First-principles data

When Rb(H2SeO3)(HSeO3) in P212121 is calculated with vdW-DF3-opt2, the unit cell volume (Z = 4) is 643.2 Å³ and the volume per atom is 13.40 Å³.